DFT results

According to r2SCAN+U, MnO3Tc (R-3) has a unit cell volume (hexagonal axes, 30 atoms) of 339.6 Å³ and a volume per atom of 11.32 Å³. At the DFT (r2SCAN) level, FNa2O2Rh (P-3m1) shows a unit-cell volume of 66.30 Å³ and a number of formula units Z of 1. At the r2SCAN+rVV10 level, K2O2Zn (Ibam) shows a volume of the conventional unit cell of 327.8 Å³ and a number of atoms in the cell of 20. According to SevenNet-l3i5 (machine-learned potential), hcp Sn (P63/mmc) has a volume of the unit cell (2 atoms) of 55.88 Å³ and a volume per atom of 27.94 Å³.